Computed values

r2SCAN meta-GGA run on LiNiF4 [Cmmm] finished: average volume per atom = 10.0 Å³ per atom
LDA+U run on Mg2TiSnO6 [R3] finished: calculated energy band gap = 3.21 eV
VASP (PBEsol) run on CuAlO2 with 50% CuGaO2, doped with 10^20.3 cm⁻³ Mg, grown at 630 °C with anion share 0.6 and copper share 1 finished: acceptor binding energy = 0.497 eV, common logarithm of the compensating charge per cubic centimetre = 13.02
BEEF-vdW run on YCrB4-type ErAlB4 (remark: 4f moments left out) finished: net magnetic moment μ = 0.00 μ_B/atom
EAM (force field) run on NiCu3 [Cmmm] finished: average volume per atom = 11.7 Å³ per atom
r2SCAN meta-GGA run on BaAu2As4 [Fddd] finished: volumetric mass density = 7.41 g/cm3, E_compound − E_competing phases = 21 meV per atom, cohesive energy E_c = 3.41 eV atom⁻¹
HSE06 hybrid DFT run on Rb2Sn2O3 [R-3m] finished: ε_∞ = 4.18, lowest optical phonon frequency ω_opt(Γ) = 51 cm-1, max. Gamma-point phonon frequency (incl. LO/TO splitting) = 735 cm-1
DFT (PBEsol) run on breithauptite (NiSb) [P63/mmc], at 20 GPa finished: ΔV/V = -10.99 %
r2SCAN meta-GGA run on BaAg2SnTe4 [I222] finished: net magnetic moment μ = 0.00 μ_B/atom
PET-OMat-S (machine-learned potential) run on PdPtGe [I-4m2] finished: frequency of the lowest Γ-point optical mode (negative values denote imaginary frequencies) = 113.5 cm-1
phonons alone in PBEsol, at 300 K run on PdAlO2 [R-3m] finished: electron MFP at 300 K = 62.5 nm
r2SCAN meta-GGA run on Ba2MnO2(CO3) [Pc] finished: largest atomic magnetic moment = 3.95 Bohr magnetons, μ_0M_s = 0.00 T, ferromagnetic stabilization energy relative to the lowest competing magnetic order = -71 meV per magnetic atom